DFT results

We ran MACE-MPA-0+D3(BJ) (machine-learned potential) on solid hydrogen peroxide (HO) (at a pressure of 4 GPa) (remark: without LO-TO splitting) and found that its highest optical phonon frequency at Γ is 3029 1/cm.

When Ga2AlBSb4 (P3m1) is calculated with DFT-PBEsol (remark: without LO-TO splitting), the highest optical phonon frequency at Γ is 517 1/cm.

When Ga2MgSe2Te2 (C2, #5) (+1% (100) biaxial strain) is calculated with DFT-r2SCAN (remark: without LO-TO splitting), the highest optical phonon frequency at Γ is 264 1/cm.

When intermetallic CrFe2Al (P4/mmm, #123) is calculated with DFT-PBEsol (remark: without LO-TO splitting), the highest optical phonon frequency at Γ is 391 1/cm.

When Ba5SSe4 (Immm, #71) (+1.6% uniaxial deformation along [010]) is calculated with DFT-r2SCAN (remark: without LO-TO splitting), the highest optical phonon frequency at Γ is 196 1/cm.

We ran DFT-r2SCAN on the barium gallium fluoride BaGaF5 (C2/c, #15) (remark: has imaginary modes; without LO-TO splitting) and found that its highest optical phonon frequency at Γ is 591 1/cm.

We ran PET-MAD-S 1.6 (machine-learned potential) on HfWCS (P-6m2) (remark: without LO-TO splitting) and found that its highest optical phonon frequency at Γ is 632 1/cm.

When Ba2CaNbO6 (C2/m) is calculated with DFT-PBEsol (remark: without LO-TO splitting), the highest optical phonon frequency at Γ is 737 1/cm.